Simulation summary

With DFT (r2SCAN), we obtain for MnFeCoGa (Pmmm) an electric field gradient V_zz at Co of -1.80 ×10²¹ V/m², a (V_xx − V_yy)/V_zz at the Co site of 0.31, a magnitude of the Co quadrupole coupling constant of 18.3 MHz, a frequency of the uppermost Co NQR line of 3.89 MHz, an electric field gradient V_zz at Ga of 0.79 ×10²¹ V/m² and a (V_xx − V_yy)/V_zz at the Ga site of 0.76.

With DFT (r2SCAN), we obtain for AgGa2Sn2 (P4/mbm) an electric field gradient V_zz at Ag of 4.74 ×10²¹ V/m², a (V_xx − V_yy)/V_zz at the Ag site of 0.00, an electric field gradient V_zz at Ga of -3.74 ×10²¹ V/m², a (V_xx − V_yy)/V_zz at the Ga site of 0.37, a magnitude of the Ga quadrupole coupling constant of 15.5 MHz and a frequency of the uppermost Ga NQR line of 7.91 MHz.

With r²SCAN+rVV10, we obtain for HgSb2 (I41/amd) an electric field gradient V_zz at Sb of -11.9 ×10²¹ V/m², a (V_xx − V_yy)/V_zz at the Sb site of 0.33, a magnitude of the Sb quadrupole coupling constant of 156 MHz and a frequency of the uppermost Sb NQR line of 45.9 MHz.

Calculations on CoPt4 (I4/m) with DFT (r2SCAN) yield an electric field gradient V_zz at Co of 0.56 ×10²¹ V/m², a (V_xx − V_yy)/V_zz at the Co site of 0.00, a magnitude of the Co quadrupole coupling constant of 5.64 MHz and a frequency of the uppermost Co NQR line of 1.21 MHz.